DFT results

Compound & Symmetry & Method & Result & observed \\
\hline
rutile NiF₂ & P4₂/mnm & r²SCAN+U & ΔE_hull 0.0 meV/atom; ρ 4.81 g/cm³ & density 4.72 g/cm³ (pycnometry in benzene) \\
Ba₃SrAg & P2₁/m & r2SCAN & ΔE_hull 47 meV/atom; E_coh per atom 2.23 eV/atom; ρ 3.74 g/cm³ & - \\
Co₂MnFe₃(PO₄)₆ & R3 & r²SCAN+U & ΔE_hull 41 meV/atom; ρ 3.57 g/cm³ & - \\
Pb₅Cu₂Cl₁₂ & C2/m & r²SCAN+rVV10 & ΔE_hull 74 meV/atom; E_coh per atom 3.30 eV/atom; ρ 5.12 g/cm³; formation energy with SOC -1.134 eV/atom & - \\
BaNpCl₆ & R3̄ & r²SCAN+rVV10 & ΔE_hull 30 meV/atom; E_coh per atom 4.35 eV/atom; ρ 3.83 g/cm³; formation energy with SOC -2.470 eV/atom & - \\
CoGa₂I₈ & C2/m & r²SCAN+U+rVV10 & ΔE_hull 9 meV/atom; ρ 4.82 g/cm³; formation energy with SOC -0.449 eV/atom & - \\
InAl4S7 & Pmn21 & r2SCAN & ΔE_hull 69 meV/atom; E_coh per atom 4.21 eV/atom; ρ 2.55 g/cm³ & - \\
Cs₂TlRuI₆ & R3̄ & r²SCAN+rVV10 & ΔE_hull 41 meV/atom; E_coh per atom 2.82 eV/atom; ρ 5.29 g/cm³; formation energy with SOC -0.861 eV/atom & - \\
Ba4SrHf5O15 & R-3m & r2SCAN & ΔE_hull 9 meV/atom; E_coh per atom 7.02 eV/atom; ρ 8.13 g/cm³; formation energy with SOC -3.642 eV/atom & - \\
FrAgThS₃ & Cmcm & r²SCAN+rVV10 & ΔE_hull 0.0 meV/atom; ρ 6.27 g/cm³; formation energy with SOC -1.639 eV/atom & - \\
AgIBr₄ & C2/c & r²SCAN+rVV10 & ΔE_hull 20 meV/atom; E_coh per atom 1.92 eV/atom; ρ 4.70 g/cm³; formation energy with SOC -0.161 eV/atom & - \\
SrCuPaS₄ & P2₁/m & r2SCAN & ΔE_hull 22 meV/atom; E_coh per atom 5.08 eV/atom; ρ 5.48 g/cm³; formation energy with SOC -1.673 eV/atom & - \\
SrTcH₉ & P6₃/mmc & r2SCAN & ΔE_hull 0.0 meV/atom; E_coh per atom 2.92 eV/atom; ρ 3.24 g/cm³ & - \\
K₄AcPu₃O₁₂ & I4/mmm & r2SCAN & ΔE_hull 45 meV/atom; E_coh per atom 5.25 eV/atom; ρ 6.52 g/cm³; formation energy with SOC -2.775 eV/atom & - \\
Na₂AgSrBr₅ & Cmc2₁ & r²SCAN+rVV10 & ΔE_hull 80 meV/atom; E_coh per atom 3.27 eV/atom; ρ 3.76 g/cm³ & - \\
Ba₂Lu(BO₃)₂Cl & P2₁/m & r2SCAN & ΔE_hull 0.0 meV/atom; E_coh per atom 6.44 eV/atom; ρ 5.33 g/cm³ & - \\
Cs2Nb3F9 & C2/m & r2SCAN & ΔE_hull 0.0 meV/atom; E_coh per atom 5.08 eV/atom; ρ 4.31 g/cm³ & - \\
Ca₃Al₂P₄ & C2/c & r2SCAN & ΔE_hull 0.0 meV/atom; E_coh per atom 4.19 eV/atom; ρ 2.47 g/cm³ & density 2.474 g/cm³ (monoclinic, 200 K, calculated from X-ray cell) \\
C₁₇H₁₅BF₂N₂O₂ & P1̄ & r²SCAN+rVV10 & ΔE_hull 236 meV/atom; E_coh per atom 5.18 eV/atom; ρ 1.50 g/cm³ & - \\
RbLaTeSe & R3m & r²SCAN+rVV10 & ΔE_hull 11 meV/atom; E_coh per atom 4.47 eV/atom; ρ 4.85 g/cm³; formation energy with SOC -1.903 eV/atom & - \\
C14H11NO2 & P-1 & r²SCAN+rVV10 & ΔE_hull 227 meV/atom; E_coh per atom 5.25 eV/atom; ρ 1.44 g/cm³ & - \\
C₄H₇N₈NaO₃ & P1̄ & r²SCAN+rVV10 & ΔE_hull 183 meV/atom; E_coh per atom 4.54 eV/atom; ρ 1.83 g/cm³ & - \\
K₃TlU₂Te₆ & C2/m & r²SCAN+rVV10 & ΔE_hull 24 meV/atom; E_coh per atom 3.75 eV/atom; ρ 5.81 g/cm³; formation energy with SOC -1.061 eV/atom & - \\
TaVFe2Sb2 & Pm & r2SCAN & ΔE_hull 48 meV/atom; E_coh per atom 4.65 eV/atom; ρ 9.70 g/cm³; formation energy with SOC -0.139 eV/atom & - \\
AgCuGaF₆ & C2/c & r²SCAN+U & ΔE_hull 30 meV/atom; ρ 4.84 g/cm³ & - \\
(NH4)2H2P2O6 & Pccn & r²SCAN+rVV10 & ΔE_hull 23 meV/atom; E_coh per atom 4.05 eV/atom; ρ 1.74 g/cm³ & - \\
Cs₂Cd₃F₈ & C2/m & r2SCAN & ΔE_hull 65 meV/atom; E_coh per atom 3.50 eV/atom; ρ 4.60 g/cm³ & - \\
LaCeS₂F₂ & P4mm & r2SCAN & ΔE_hull 1 meV/atom; E_coh per atom 6.00 eV/atom; ρ 5.61 g/cm³ & - \\
Na₃AcNp₂Te₆ & C2/m & r²SCAN+rVV10 & ΔE_hull 3 meV/atom; E_coh per atom 4.11 eV/atom; ρ 6.26 g/cm³; formation energy with SOC -1.398 eV/atom & - \\
Na6HgF8 & Fm-3m & r2SCAN & ΔE_hull 35 meV/atom; E_coh per atom 3.58 eV/atom; ρ 3.99 g/cm³; formation energy with SOC -2.646 eV/atom & - \\
Rb₅YbO₄ & Pmmn & r2SCAN & ΔE_hull 6 meV/atom; E_coh per atom 3.43 eV/atom; ρ 4.48 g/cm³; formation energy with SOC -1.728 eV/atom & - \\
C₁₅H₁₀N₂OS & P1̄ & r²SCAN+rVV10 & ΔE_hull 295 meV/atom; E_coh per atom 5.29 eV/atom; ρ 1.44 g/cm³ & - \\